ZrPd3Si3 (space group Cmcm) | DFT (r2SCAN) | conventional cell volume (28 atoms): 421.7 Å³
Sr3Mn4Si2As2 (space group I4/mmm) | DFT (r2SCAN) | conventional cell volume (22 atoms): 500.1 Å³ | volume per atom: 22.73 Å³
SnMnP2 (space group #122) | DFT (r2SCAN) | unit-cell volume (Z = 4): 374.9 Å³ | volume per atom: 23.43 Å³
MgYPt2 (space group P4/mmm) | DFT (r2SCAN) | volume of the conventional unit cell (4 atoms): 74.08 Å³
SrLaSbO (space group P4/nmm) | r2SCAN+rVV10 | volume of the unit cell: 211.0 Å³ | number of atoms in the cell: 8
SnTa (space group #139) | rev-vdW-DF2 | conventional cell volume (8 atoms): 186.8 Å³
SiI3 (space group C2/m) | rev-vdW-DF2 | volume of the unit cell: 655.1 Å³ | number of formula units Z: 4 | volume per atom: 40.95 Å³
NpPrO2I2 (space group #99) | r2SCAN+rVV10 | volume of the unit cell (6 atoms): 151.9 Å³
Y2Si (space group P-62m) | DFT (r2SCAN) | volume of the unit cell: 228.9 Å³ | number of formula units Z: 3
Sc3O4Br (space group #123) | DFT (PBEsol) | cell volume: 113.1 Å³ | number of formula units Z: 1
Ag2ZnIn (space group I-4m2) | DFT (r2SCAN) | volume of the conventional unit cell: 142.4 Å³ | number of atoms in the cell: 8 | volume per atom: 17.80 Å³
ReO2F (space group #65) | r2SCAN+rVV10 | volume of the conventional unit cell: 225.3 Å³ | number of atoms in the cell: 16
PuB6 (space group #221) | DFT (r2SCAN) | cell volume V (Z = 1): 69.58 Å³
ZnBeSi2P4 (space group #82) | DFT (r2SCAN) | conventional cell volume: 284.6 Å³ | number of formula units Z: 2
Cd2Sb3I (space group #15) | r2SCAN+rVV10 | conventional cell volume (Z = 4): 790.6 Å³
ZnPd2Sc (space group #139) | DFT (r2SCAN) | cell volume (Z = 2): 124.8 Å³